Computed values

When MgHg2CdGe2Si2P8 in P1 is calculated with r²SCAN, the shear modulus of elasticity is 40 GPa and the Young's modulus E is 102 GPa.
We ran PBEsol on Y2IrSi in Amm2 (+2% strain along the [001] axis, no transverse cell relaxation) and found that its lowest optical phonon frequency at Γ (imaginary shown as negative) is 91.92 cm^-1.
When Fe5PdNi6 in Immm is calculated with TM, the total magnetic moment per atom is 1.50 μB per atom.
We ran r²SCAN+U on BaBiCoO4 in P-1 and found that its bulk-to-shear modulus ratio is 1.87, its longitudinal acoustic velocity is 2.93 km s⁻¹, its transverse speed of sound is 1.64 km s⁻¹, its vm is 1.82 km s⁻¹, its Debye temperature is 205 K and its minimum lattice thermal conductivity is 0.49 W/mK.
We ran r²SCAN on Pb(N3)Br in Pnma and found that its B0 is 28 GPa.
We ran r²SCAN+rVV10 on GeTaF7 in P21/m and found that its density of states effective mass of holes is 11 m0, its Nv at 300 K is 8.9e+20 cm^-3 and its E(VB) − E(VB−1) is 0.00 eV.
When Sc7V2Te2 in Imm2 is calculated with optPBE-vdW, the mean density of states in a window of roughly ±0.4 eV centred on EF is 1.137 states/eV per atom, the spin polarization around the Fermi energy is -16.72 % and the maximum local spin moment is 1.735 μ_B.
We ran r²SCAN on V2RhPd in P4/mmm (remark: The state that began with all its spins parallel has lost its moments, and lies 21 meV per spin above this order in r2SCAN, which is far less than parallel spins do in the model. So its spins don't follow the model, and none of these values can be relied on) and found that its Curie-Weiss temperature θCW is -336 K.
When ordered MgP0.5Sb1.5 in Cmc21 is calculated with N12, the atomic volume is 30.2 Å³ per atom.
When an Al_Zn center in Y2CuZnAs2O2 in P-4m2 (substituted fraction x = 1/4) is calculated with PET-MAD-S 1.6 (machine-learned potential), the substitution energy E_sub is -0.83 eV.
When Li2O2 in Pnma is calculated with r²SCAN, the per-atom electron population of the occupied O(2p) states is 4.7 and the centroid of the occupied O 2p PDOS (E_VBM = 0) is -3.63 eV.
We ran MACE-MPA-0 (machine-learned potential) on Hf4N in Pm-3m and found that its lowest optical phonon frequency at Γ (imaginary shown as negative) is 73.07 cm^-1.
We ran r²SCAN-L on Ti5TaSb2 in P-4m2 and found that its mean density of states in a window of roughly ±0.4 eV centred on EF is 1.365 states/eV per atom.
We ran r²SCAN, harmonic on Hf3ZnO in Cmcm and found that its maximum phonon frequency (r2SCAN) is 433 cm^-1, its ω_min at cell-doubling q-points (r2SCAN, negative if imaginary) is 44 cm^-1 and its ω_upper/ω_lower of the lowest phonon gap (r2SCAN, 1 for no gap) is 1.039.
We ran r²SCAN on CoPdNi4 in Cmmm (+0.75% (001) biaxial strain) and found that its mean density of states in a window of roughly ±0.2 eV centred on EF is 1.051 states/eV per atom, its spin polarization around the Fermi energy is -71.47 %, its maximum local spin moment is 2.104 μ_B, its E(ε) − E(0) is 0.002 meV atom⁻¹ and its mean in-plane normal stress in the tension-positive convention is 0.003 GPa.
When Ba3Rh4Cu2 in C2/m is calculated with r²SCAN (remark: metallic, and in good metals electrons carry most of the heat), the bulk-to-shear modulus ratio is 2.93, the longitudinal acoustic velocity is 3.63 km s⁻¹, the transverse speed of sound is 1.76 km s⁻¹, the vm is 1.97 km s⁻¹, the Debye temperature is 206 K and the minimum lattice thermal conductivity is 0.49 W/mK.
We ran band alignment in G0W0 (on r²SCAN's bands) on a (0001)-oriented surface of Ga2O3 in R-3m (remark: the crystal distorts in a learned potential) and found that its surface G0W0 ionization potential is 9.71 eV and its surface one-shot GW electron affinity at the most stable facet is 4.81 eV. As measured, Ga2O3 (β) has a surface electron affinity of 4 eV (bulk).
We ran r²SCAN on Sr4PdO6 in R-3c and found that its avg. on-site spring constant k of Sr is 129 N/m, its avg. on-site spring constant k of Pd is 529 N/m and its avg. on-site spring constant k of O is 143 N/m.
We ran r²SCAN on LaPt2ZnGa2 in P-3m1 and found that its La 5d partial density of states at the Fermi level per eV per La atom is 0.79, its La 4f partial density of states at the Fermi level per eV per La atom is 0.087, its Pt 5d partial density of states at the Fermi level per eV per Pt atom is 0.27, its Zn 3d partial density of states at the Fermi level per eV per Zn atom is 0.011, its Ga 4s partial density of states at the Fermi level per eV per Ga atom is 0.050 and its Ga 4p partial density of states at the Fermi level per eV per Ga atom is 0.56.
We ran r²SCAN on CsAsOF4 in P21/c (temperature: 300 K) and found that its median phonon mean free path for heat conduction is 4.7 nm, its median vg of heat-carrying phonons is 1.4 km s⁻¹ and its κ-weighted median phonon relaxation time is 3.4 ps.
When YInVCl6 in P-31c is calculated with r²SCAN+U+rVV10, the largest spin magnetic moment in an atom-centered sphere is 2.50 μ_B.
We ran r²SCAN + SOC on Cs2ZnGeS4 in Fddd and found that its valence-band spin splitting is 0.00 meV, its k-linear spin-splitting coefficient of the valence band is 0.00 eV Å, its spin-orbit-induced spin splitting in the conduction band is 0.00 meV and its spin-splitting coefficient αCB is 0.00 eV Å.
We ran r²SCAN with HSE06's shift on glassy Ge0.29Te0.27Se0.23Si0.21 (remark: a learned potential made the glass) and found that its optical constant n at 1550 nm is 3.442.
We ran HSE06 on Na3Ni7Al6O24 in Amm2 and found that its theoretical Eg (direct) is 2.38 eV, its ρ is 3.89 g/cm^3 and its E_compound − E_competing phases is 144 meV atom⁻¹.
We ran r²SCAN+rVV10 on Y3In3HfSe8 in R-3m and found that its F_vib(50 K) is 20 meV atom⁻¹, its F_vib(100 K) is 14 meV atom⁻¹, its F_vib(200 K) is -14 meV atom⁻¹, its F_vib(298 K) is -53 meV atom⁻¹, its F_vib(600 K) is -216 meV atom⁻¹ and its F_vib(1000 K) is -493 meV atom⁻¹.
We ran r²SCAN+rVV10 on La3CSe2 in C2/c and found that its mean net atomic charge of La from Bader analysis is 1.61 e, its mean net atomic charge of C from Bader analysis is -2.05 e and its mean net atomic charge of Se from Bader analysis is -1.39 e.
We ran r²SCAN+rVV10 shifted to the HSE06 gap on Y2GeI2 in R-3m and found that its zero-frequency electronic refractive index is 3.25, its high-frequency dielectric constant ε∞ is 10.5, its real refractive index (589 nm) is 2.75, its optical birefringence (λ → ∞) is 0.688, its birefringence at a wavelength of 589 nm is 0.635 and its photon energy at which the direct absorption coefficient reaches 1 μm⁻¹ is 1.02 eV.
We ran r²SCAN on CdS(000-1) contacted by ZrIr2 and found that its interfacial energy is -0.05 J/m².
We ran r²SCAN with HSE06 band edges on a Ce_Zn center in ZnWN2 in P63/mmc (in equilibrium with the host's decomposition products) (remark: further charges may be stable) and found that its formation energy ΔEf with the Fermi level at the center of the bandgap is 2.19 eV.
We ran r²SCAN on ordered In0.5Al0.5P0.5Sb0.5 in P3m1 and found that its atomic volume is 27.5 Å³ per atom.
We ran r²SCAN on TiMoGa6 in P4/mmm and found that its shear modulus of elasticity is 83.8 GPa, its Young's modulus E is 207 GPa, its Poisson's ratio σ is 0.24, its ρ is 7.73 g/cm^3, its bulk modulus (K) is 131 GPa and its A^U is 0.42.
We ran r²SCAN on PuIr4B4 in P42/n and found that its principal component of the electric field gradient at the boron site is 1.36 ×10²¹ V/m², its η of the EFG at B is 0.70, its abs(CQ) for B is 1.33 MHz and its highest ν_NQR(B) is 0.719 MHz.